Computed values

1. CaMn2O3 [Immm]: DFT-r2SCAN cell volume V 142.5 Å³, number of formula units Z 2, volume per atom 11.88 Å³
2. Zn$_{2}$SiGeAs$_{4}$ [I$\bar{4}$, no. 82]: PET-OMAD-S+D3(BJ) (machine-learned potential) cell volume V 339.4 Å³, number of formula units Z 2, volume per atom 21.21 Å³
3. Tl$_{2}$P$_{2}$S$_{6}$ [Immm, no. 71]: DFT-r2SCAN cell volume V (20 atoms) 511.4 Å³
4. LaYAl$_{2}$O$_{6}$ [R32, no. 155]: SevenNet-l3i5 (machine-learned potential) cell volume V (hexagonal axes, 30 atoms) 324.6 Å³
5. Ce$_{5}$Ga$_{2}$Ge [I4/mcm, no. 140]: DFT-r2SCAN cell volume V (Z = 4) 860.2 Å³, volume per atom 26.88 Å³
6. Ag (silver): r2SCAN+rVV10 cell volume V (4 atoms) 68.07 Å³
7. TaRhNi$_{2}$ [I4/mmm, no. 139]: DFT-PBEsol cell volume V (Z = 2) 102.0 Å³, volume per atom 12.75 Å³
8. KSnSb [P63mc]: DFT (LDA) cell volume V 206.3 Å³, number of formula units Z 2, volume per atom 34.39 Å³
9. SrCa$_{2}$O$_{3}$ [P$\bar{3}$m1, no. 164]: DFT-r2SCAN cell volume V 89.22 Å³, number of formula units Z 1
10. SiC (silicon carbide) [Cm, no. 8]: PET-OMat-S (machine-learned potential) cell volume V 179.5 Å³, number of formula units Z 8
11. Mn$_{2}$F$_{5}$ [P$\bar{1}$, no. 2]: r2SCAN+U cell volume V (Z = 2) 174.7 Å³, volume per atom 12.48 Å³
12. NaAs [P2$_{1}$2$_{1}$2$_{1}$, no. 19]: DFT-r2SCAN cell volume V (16 atoms) 385.8 Å³
13. AuMnO2 [R-3m]: mBEEF cell volume V (hexagonal axes, Z = 3) 149.6 Å³
14. Cd$_{5}$ZnSe$_{3}$Te$_{3}$ [P3m1, no. 156]: DFT-PBEsol cell volume V (Z = 1) 360.6 Å³
15. UPdAs [P63/mmc]: DFT-r2SCAN cell volume V (6 atoms) 127.2 Å³
16. La$_{3}$MgCo [Pm$\bar{3}$m, no. 221]: DFT-r2SCAN cell volume V 156.7 Å³, number of atoms in the cell 5
17. CdSe [P3221]: PET-OMAD-S+D3(BJ) (machine-learned potential) (remark: doubtful) cell volume V (6 atoms) 129.0 Å³, volume per atom 21.50 Å³
18. Cu$_{2}$ZnSnSTeSe$_{2}$ [P1, no. 1]: DFT-PBEsol cell volume V (Z = 1) 184.3 Å³
19. La$_{4}$Ni$_{3}$FeO$_{12}$ [P$\bar{1}$, no. 2]: r2SCAN+U cell volume V (Z = 1) 231.4 Å³
20. MgCu$_{3}$O$_{4}$ [Pm$\bar{3}$m, no. 221]: DFT-PBEsol cell volume V 73.19 Å³, number of atoms in the cell 8
21. MgAl2SnAs4 [I-42m]: r2SCAN+rVV10 cell volume V 397.8 Å³, number of atoms in the cell 16
22. MgCaPt2Al2 [P-3m1]: DFT-r2SCAN cell volume V 114.0 Å³, number of formula units Z 1
23. Bi$_{2}$ScAlO$_{6}$ [P4/mmm, no. 123]: MACE-MPA-0 (machine-learned potential) cell volume V (10 atoms) 123.6 Å³
24. Au (gold): vdW-DF-cx cell volume V 68.91 Å³, number of atoms in the cell 4, volume per atom 17.23 Å³